Simulation summary

We ran r2SCAN on cubic TiTaCrMn intermetallic (F4̄3m) and found that its unit cell volume is 227.7 Å³ and its number of formula units Z is 4.

When Cu2Co2PtNi (P4/mmm) is calculated with HSE06, the conventional cell volume is 77.73 Å³ and the number of formula units Z is 1.